Computed values

## trigonal YYbAl₂O₆ in P-3m1
MACE-MPA-0 (machine-learned potential) results
conventional cell volume: 120.4 Å³
number of formula units Z: 1

## orthorhombic Ru₄CoCu₃Al₈ in Amm2
r2SCAN meta-GGA results
conventional cell volume (32 atoms): 413.6 Å³
volume per atom: 12.92 Å³